| compound | symmetry | system | method | result |
|---|---|---|---|---|
| Rh4Sc5Zr | P4/mmm, tetragonal | - | r²SCAN | Sc 3d orbital occupancy per atom 1.8; mean energy of the filled scandium 3d states measured from the Fermi level -2.38 eV; Zr 4d orbital occupancy per atom 3.3; mean energy of the filled zirconium 4d states measured from the Fermi level -1.02 eV; Rh 4d orbital occupancy per atom 8.4; mean energy of the filled rhodium 4d states measured from the Fermi level -2.94 eV |
| SScZr | P4/nmm, tetragonal | - | SevenNet-0 (machine-learned potential) | min. optical phonon freq. at Γ (imag. as negative) 66.15 cm⁻¹ |
| HfLi8O6 | R-3, rhombohedral | - | r²SCAN | formation energy from the elements -2.40 eV atom⁻¹ |
| MoV2W6 | P-3m1, trigonal | - | r²SCAN | imaginary part of the interband dielectric function at 3 eV 21; imaginary part of the interband dielectric function at 5 eV 24 |
| BiBr6In2Tl | P2_1/c, monoclinic | - | r2SCAN+rVV10 | EFG V_zz (In) 1.94 ×10²¹ V/m²; asymmetry parameter of the electric field gradient at In 0.99; In NQCC (absolute value) 36.3 MHz; max. NQR freq. (In) 5.53 MHz |
| C2MnY2 | Pnma, orthorhombic | - | r²SCAN | EFG V_zz (Mn) -5.01 ×10²¹ V/m²; asymmetry parameter of the electric field gradient at Mn 0.05; Mn NQCC (absolute value) 40.0 MHz; max. NQR freq. (Mn) 12.0 MHz |
| Cu2HgSSe3Sn | Cm, monoclinic | - | r²SCAN | bulk modulus B_0 62 GPa |
| AlIn2N3 | Cmc2_1, orthorhombic | at 600 K | r²SCAN | phonon frequency below which 50% of the heat is carried 63 cm⁻¹; phonon frequency below which 90% of the heat is carried 123 cm⁻¹ |
| NSbSr4Te | Cmcm, orthorhombic | - | HSE06 with spin–orbit coupling | Seebeck coefficient S (undoped, DOS scattering, 600 K) -597 μV/K; Seebeck coefficient S (undoped, DOS scattering, 900 K) -469 μV/K |
| LiO5S2Ti2Y2 | Immm, orthorhombic | - | r²SCAN | lattice vibrational free energy at 50 K 58 meV/atom; lattice vibrational free energy at 100 K 57 meV/atom; lattice vibrational free energy at 200 K 47 meV/atom; lattice vibrational free energy at 298 K 30 meV/atom; lattice vibrational free energy at 600 K -61 meV/atom; lattice vibrational free energy at 1000 K -239 meV/atom |
| CrCo2Zn | P4/mmm | - | r²SCAN | volume dependence of the magnetic moment, ∂ln m/∂ln V 2.01; bulk modulus of elasticity 142 GPa |
| Ba2HfMnSe5 | Cmc2_1, orthorhombic | - | r2SCAN+rVV10 | K/G 1.90; speed of longitudinal sound waves 3.50 km s⁻¹; transverse acoustic velocity 1.95 km s⁻¹; v_m 2.17 km s⁻¹; Debye temperature θ_D 213 K; κ_L,min 0.45 W m-1 K-1 |